[r²SCAN] LaPt2In7 (space group I4/mmm): density of states at the Fermi level = 0.31 per eV per atom
[r²SCAN] cubic Laves phase NpIr2: density of states at the Fermi level = 1.17 per eV per atom
[r²SCAN] Hf2Ni3Ag (space group P4mm): density of states at the Fermi level = 0.39 per eV per atom
[r²SCAN] ErAu3 (space group Pmmn): density of states at the Fermi level = 0.32 per eV per atom
[r²SCAN] CaPd2Ga3 (space group P6/mmm): density of states at the Fermi level = 0.34 per eV per atom
[r2SCAN+rVV10] Sn3TeSe6 (space group P2_1/m): density of states at the Fermi level = 0.006 per eV per atom
[r²SCAN] CuNi3Se8 (space group C2/m): density of states at the Fermi level = 0.43 per eV per atom
[r²SCAN] HoRhIn (space group P-62m): density of states at the Fermi level = 0.58 per eV per atom
[r²SCAN] CrNi12Zn3 (space group P4/mmm): density of states at the Fermi level = 0.78 per eV per atom
[r²SCAN] Nb8N (space group P4_2/mnm): density of states at the Fermi level = 0.82 per eV per atom
[r²SCAN] V2Mn3CoGa2 (space group R3m): density of states at the Fermi level = 0.45 per eV per atom
[r²SCAN] ThZn4Ga3 (space group P4/mmm): density of states at the Fermi level = 0.20 per eV per atom
[r2SCAN+rVV10] BaIrSb2 (space group R-3m): density of states at the Fermi level = 0.33 per eV per atom
[r2SCAN+rVV10] C28H26FeN4O18 (space group P-1): density of states at the Fermi level = 0.11 per eV per atom
[r2SCAN+rVV10] CoPdSb6 (space group C2/m): density of states at the Fermi level = 0.41 per eV per atom
[r²SCAN] La3Co4Sn4 (space group I-43m): density of states at the Fermi level = 0.43 per eV per atom